Calculated properties

Formula	Symmetry	Theory	Result
Mg3Cu8In	R3m, No. 160	r2SCAN meta-GGA	PDOS(E_F) of copper 3d orbitals per eV per atom of Cu 0.11; PDOS(E_F) of indium 5s orbitals per eV per atom of In 0.079; PDOS(E_F) of indium 5p orbitals per eV per atom of In 0.88
Ni3Cd2Sn	Fmm2	r2SCAN meta-GGA	density 8.81 g/cm3; decomposition energy ΔE_d (compound minus competing phases) 70 meV per atom; cohesive energy 3.26 eV/atom; total DOS at the Fermi energy 0.46 per eV per atom
ScZr2Cu	P4mm, No. 99	r2SCAN meta-GGA	shortest Sc–Cu distance 2.81 Å; shortest Zr–Cu distance 2.85 Å; closest Zr–Zr contact distance 3.16 Å
Hf3PdSb7	P2_1/m, No. 11	r2SCAN meta-GGA	V/N 23.2 Å3/atom